Simulation summary

crystal & symmetry & case & theory & median free path (heat carriers) [nm] & median speed (heat carriers) [km/s] & median lifetime (heat carriers) [ps] \\
\hline
orthorhombic BaYCuS$_{3}$ & Cmcm & T = 600 K & DFT-r2SCAN & 6.4 & 2.3 & 3.6 \\
orthorhombic Hf$_{3}$O$_{3}$N$_{2}$ & Cmcm & T = 600 K & DFT-r2SCAN & 45 & 2.8 & 13 \\
CuAu-ordered InGaP2 & P-4m2 & at 600 K & DFT-r2SCAN & 200 & 2.6 & 74 \\
monoclinic Ca$_{3}$Ga$_{2}$N$_{4}$ & C2/c & T = 600 K & DFT-r2SCAN & 16 & 4.0 & 3.3 \\
tetragonal niobium phosphide (NbP) & I4$_{1}$md & T = 300 K & DFT-r2SCAN & 140 & 3.9 & 33 \\
monoclinic Y$_{2}$FeCrO$_{6}$ & P2$_{1}$/c & T = 300 K & r2SCAN+U & 56 & 3.7 & 12 \\
triclinic CsH$_{3}$P$_{2}$O$_{6}$ & P-1 & T = 300 K & DFT-r2SCAN & 3.8 & 1.6 & 2.8 \\
Zn2GaSbO6 & R3 & at 300 K & DFT-r2SCAN & 58 & 3.6 & 13 \\